{"compound": "NiCoS4", "space_group": "P2/m", "method": "r2SCAN", "crystal density [g/cm³]": 4.53, "formation energy with respect to competing phases [meV per atom]": 19, "E_coh [eV atom⁻¹]": 3.96, "DOS at EF [per eV per atom]": 0.22}
{"compound": "OsO2 (osmium dioxide)", "space_group": "P42/mnm", "system": "7.5 GPa", "observed": "OsO2 (rutile, P42/mnm) at ambient pressure: linear thermal expansion coefficient = 0 10⁻⁶/K (along c, 298 K)", "method": "PBEsol", "remark": "doubtful", "average linear thermal expansion coefficient at 300 K [10⁻⁶/K]": 1.203}
{"compound": "ZrBr (zirconium monobromide)", "space_group": "C2/m", "method": "PBE", "ΔEf [eV atom⁻¹]": -0.87}
{"compound": "KRhO2 (potassium rhodium oxide)", "space_group": "P63/mmc", "system": "temperature: 300", "method": "Boltzmann equation in PET-MAD (on a structure that the potential relaxed and DFT didn't)", "thermal-conductivity-weighted median phonon mean free path at 300 K from the BTE with a machine-learning interatomic potential [nm]": 59.3}
{"compound": "TiWP2", "space_group": "P63/mmc", "method": "PBEsol", "crystal density [g/cm³]": 8.46, "DOS at EF [per eV per atom]": 0.42}
{"compound": "K2PdO2 (potassium palladium oxide)", "space_group": "Immm", "method": "r2SCAN+rVV10", "total magnetic moment per atom [μB/atom]": 0.00}
{"compound": "Ir (iridium)", "system": "7.5 GPa", "method": "optB88-vdW", "density of states within about 0.2 eV of the Fermi energy [states/eV per atom]": 0.925, "average electron speed at the Fermi level [10⁵ m/s]": 7.865}
{"compound": "Mo2RhAl5", "space_group": "P4/mmm", "method": "r2SCAN", "lowest zone-centre optic mode frequency (negative when imaginary) [1/cm]": 99.77}